DFT results

crystal; symmetry; theory; remark; computed energy band gap [eV]
ScTiPd3Au4; Cm; HSE06; -; 0.0
LaHoPdTe₃; P2₁/m, No. 11; r²SCAN+rVV10; 4f levels left out; 0.0